DFT results

Calculations on Sb$_{Ge}$ in cubic antiperovskite Ca$_{3}$GeO (space group Pm$\bar{3}$m) (1 in 8) with r2SCAN (remark: doubtful) yield a substitutional energy of -0.8 eV.
Calculations on β-cristobalite SiO2 (space group I-42d) with LDA yield a computed band-gap energy of 5.6 eV. In experiments on SiO2 (phase not stated), the band gap is 9.0 eV (300 K).
With r2SCAN, we obtain for the La 3d core level of La2Au2Al (space group C2/m) (reference: fcc lanthanum, in space group 225) an initial-state contribution to the core-level shift of 0.14 eV.
With PBEsol, we obtain for Sc$_{2}$InAlN$_{4}$ (space group Pm) (+2% uniaxial strain along [010]) a softest optical mode frequency at q = 0 (negative if unstable) of 116.4 cm-1, a ⟨ε$_{∞}$⟩ of 6.537 and a direction-averaged n(0) of 2.557.
With r2SCAN+rVV10, we obtain for NbSeS (space group P$\bar{6}$m2) a R(450 nm) of 39 %, a R(550 nm) of 33 %, a R(633 nm) of 31 % and a R(650 nm) of 31 %.
With r2SCAN, we obtain for La6CO2N2 (space group C2/m) a V$_{zz}$(N) of 0.33 ×10²¹ V/m², a η$_{Q}$(N) of 0.33, a magnitude of C$_{Q}$(N) of 0.164 MHz and a N NQR frequency ν$_{NQR}$ (highest line) of 0.137 MHz.
Calculations on VAu$_{8}$ (space group I4/mmm) with r2SCAN (remark: metallic, and in good metals electrons carry most of the heat) yield a bulk modulus divided by modulus of rigidity of 8.00, a speed of longitudinal sound waves of 3.14 km s⁻¹, a transverse speed of sound of 1.03 km s⁻¹, an average sound velocity of 1.17 km s⁻¹, a characteristic Debye temperature Θ of 134 K and a κ$_{L}$,min of 0.43 W/m·K.
Calculations on C$_{18}$H$_{4}$N$_{2}$O$_{4}$ (space group P2$_{1}$/c) with r2SCAN+SOC yield a valence-band spin splitting of 0.00 meV, a VB spin-splitting coefficient α of 0.00 eV Å, a CB spin splitting of 0.00 meV and a spin-splitting coefficient α$_{CB}$ of 0.00 eV Å.
Calculations on Y$_{2}$Pt$_{2}$Sn (space group Cmmm) with r2SCAN yield a DOS at the Fermi level of 0.50 per eV per atom.
With PBEsol, we obtain for Mg$_{4}$ZnS$_{3}$Se$_{2}$ (space group R3m) (-1% biaxial strain in the (0001) plane) a softest optical mode frequency at q = 0 (negative if unstable) of 32.94 cm-1, a ⟨ε$_{∞}$⟩ of 4.832, a direction-averaged n(0) of 2.198 and a birefringence n$_{∥}$ − n$_{⊥}$ relative to the optic axis of -0.045.
Calculations on ScAlN$_{2}$ (space group P4/mmm) (-2.4% biaxial strain in the (001) plane) with PBEsol (remark: without LO-TO splitting) yield a maximum zone-center phonon frequency (no LO-TO splitting) of 613 cm-1.
With r2SCAN, we obtain for the BaPdF$_{4}$ (001) surface (space group I4/mcm) (outermost layer a half-occupied layer of Pd, subsurface 2 F, from the bulk band edges) a surface IP of 7.2 eV.